Simulation summary

compound	space group	functional	result
ZrGeSi4N8	C2/m	PET-OMAD-S (machine-learned potential)	unit cell volume 265.7 Å³; number of formula units Z 2; volume per atom 9.491 Å³
Ba₂SrTi₃O₉	P-3m1	DFT (r2SCAN)	unit cell volume (Z = 1) 187.1 Å³
CeCdCuO₄	I4mm	SevenNet-0 (machine-learned potential)	unit cell volume 179.9 Å³; number of atoms in the cell 14
Hf₂Ru₆B	Fm-3m	r2SCAN+SOC	unit cell volume (36 atoms) 511.7 Å³
Y₂CdCu	P4/mmm	DFT (r2SCAN)	unit cell volume 94.41 Å³; number of atoms in the cell 4
Mn₃GaN	Pm-3m	DFT-PBEsol	unit cell volume 51.66 Å³; number of formula units Z 1; volume per atom 10.33 Å³
Cd₅STe₄	R3m	DFT (r2SCAN)	unit cell volume (hexagonal axes, 30 atoms) 994.6 Å³
FrNa₄Br₅	Immm	PET-MAD-S 1.6 (machine-learned potential)	unit cell volume 647.4 Å³; number of formula units Z 2